Calculated properties

non-crystalline SiAlOxNy (Si:Al = 87:13, O:N = 71:29) was studied in DFT (r2SCAN) (remark: a learned potential made the glass), where its calculated gap with tail states equals 3.856 eV. amorphous Si81Ta14Ti5 oxide was studied in hybrid DFT (HSE06) (remark: a learned potential made the glass), where its calculated gap with tail states equals 5.317 eV. non-crystalline SiTaAlOxNy (Si:Ta:Al = 58:28:14, O:N = 78:22) was studied in hybrid DFT (HSE06) (remark: a learned potential made the glass), where its calculated gap with tail states equals 3.797 eV. Within hybrid DFT (HSE06), non-crystalline Si0.71La0.21Ti0.08O1.895 (remark: a learned potential made the glass) is found to have a calculated gap with tail states of 5.079 eV.